DFT results

Calculations on Sr₃CoC₃N₃ in P6₃/m, No. 176 with r2SCAN yield a volume of the conventional unit cell (Z = 2) of 351.6 Å³.
Calculations on B₃AlN₂As₂ in Cm, No. 8 with PET-OMat-S (machine-learned potential) yield a volume of the conventional unit cell of 179.3 Å³ and a number of formula units Z of 2.
Calculations on CoNi12Cu3 in P4/mmm with HSE06 yield a volume of the conventional unit cell of 177.4 Å³, a number of atoms in the cell of 16 and a volume per atom of 11.09 Å³.
With PBEsol, we obtain for Ga₄PN₃ in P4̄3m, No. 215 a volume of the conventional unit cell of 106.6 Å³ and a number of formula units Z of 1.
With GAM, we obtain for AuAgIr₄Y₆ in I4/mmm, No. 139 a volume of the conventional unit cell of 526.9 Å³ and a number of atoms in the cell of 24.
With PBE+D3(BJ), we obtain for ordered In₀.₂₅Ga₀.₇₅Te in P3m1, No. 156 a volume of the conventional unit cell (8 atoms) of 248.3 Å³.
With PBEsol, we obtain for tetragonal CsO2 in I4/mmm a volume of the conventional unit cell of 133.5 Å³ and a number of formula units Z of 2.
Calculations on Ti₃CN₂ in I4/mmm, No. 139 with r2SCAN yield a volume of the conventional unit cell of 116.7 Å³ and a number of formula units Z of 2.
Calculations on AlRu₄Ti₃ in Fmmm, No. 69 with HSE06 yield a volume of the conventional unit cell of 446.2 Å³, a number of atoms in the cell of 32 and a volume per atom of 13.94 Å³.
With PBEsol, we obtain for Au₃AgY₂Mg₂ in I4mm, No. 107 a volume of the conventional unit cell (16 atoms) of 321.1 Å³ and a volume per atom of 20.07 Å³.
With r²SCAN+rVV10, we obtain for AuCs₂BrF₈ in Immm, No. 71 a volume of the conventional unit cell (24 atoms) of 436.1 Å³ and a volume per atom of 18.17 Å³.
Calculations on K5Li3O4 in P-43m with HSE06 yield a volume of the conventional unit cell of 214.5 Å³, a number of atoms in the cell of 12 and a volume per atom of 17.88 Å³.
Calculations on RbO in Immm, No. 71 with MACE-MPA-0 (machine-learned potential) yield a volume of the conventional unit cell (8 atoms) of 184.9 Å³.
Calculations on TiMnF₆ in R3̄, No. 148 with PBEsol yield a volume of the conventional unit cell (hexagonal axes) of 348.8 Å³ and a number of atoms in the cell of 24.
With MACE-MPA-0 (machine-learned potential), we obtain for Al₄PtNi in P4/mmm, No. 123 a volume of the conventional unit cell (6 atoms) of 98.30 Å³ and a volume per atom of 16.38 Å³.
Calculations on ordered HgSnS₀.₅Te₁.₅ in Pmmm, No. 47 with PBEsol yield a volume of the conventional unit cell (8 atoms) of 217.1 Å³.